Computed values

CoNi₂Ir₅ (P4̄m2), (112) surface, slab: large; r²SCAN; r2SCAN-calculated nitrogen adsorption energy ΔE_N: -0.53 eV; r2SCAN-calculated oxygen adsorption energy ΔE_O: 0.26 eV; r2SCAN-calculated ΔΔE_ads(N − O): -0.80 eV